DFT results

r²SCAN+rVV10 gives C<sub>12</sub>H<sub>16</sub>AgBF<sub>4</sub>N<sub>4</sub>O<sub>2</sub> (P-4, tetragonal) a field gradient's asymmetry (F) of 0.00.
DFT (PBEsol) gives TiOsCoGa (F-43m) a lowest optical phonon at the zone centre (negative if imaginary) of 212.5 cm⁻¹.
r²SCAN+rVV10 with HSE06 band edges gives F on S's site in RbYS2 (R-3m) (in the growth that favours it most) a formation energy with Fermi level in mid gap of -0.35 eV.
PBEsol+DMFT at 600 K with a fixed double counting predicts that brezinaite (Cr<sub>3</sub>S<sub>4</sub>) (double counting: fixed, bands: pbesol, kelvin: 600) has a magnetic ions' share of the states at the poorer edge of the gap by DMFT, taken as 0 if there is no gap or a wide band sets it of 0.00 % and a mean lasting moment of the Cr atoms by DMFT of 3.24 μB.